| formula | space group | method | remark | result |
|---|---|---|---|---|
| hexagonal Y2O2S | No. 164 | HSE06 | - | theoretical E_g (direct) 4.41 eV |
| Cs3CrCl5 | No. 140 | PBE | - | crystal density 3.13 g/cm^3; energy above the lowest-energy combination of other phases 88 meV/atom; energy of cohesion 3.14 eV atom⁻¹ |
| AlTiC2 | No. 166 | PET-OMat-S (machine-learned potential) | - | lowest ω_opt(Γ) (< 0 if imaginary) 214.8 cm⁻¹ |
| Ba4Fe2Po2O11 | No. 8 | r2SCAN | - | crystal density 6.53 g/cm^3; energy of cohesion 4.89 eV atom⁻¹ |
| Sm2Cu2Cd | No. 127 | r2SCAN | 4f moments left out | net magnetization 0.00 μ_B/atom |
| wurtzite-derived Mg2SbN3 | - | the RPA on the volume (on PBEsol's orbitals) | - | RPA equilibrium volume 13.55 Å³/atom |
| Ca2InRuO6 | No. 12 | r2SCAN | - | crystal density 5.29 g/cm^3; energy above the lowest-energy combination of other phases 28 meV/atom; energy of cohesion 5.20 eV atom⁻¹ |
| TaBe2B2 | I4/mmm | r2SCAN | - | E_f -0.42 eV atom⁻¹ |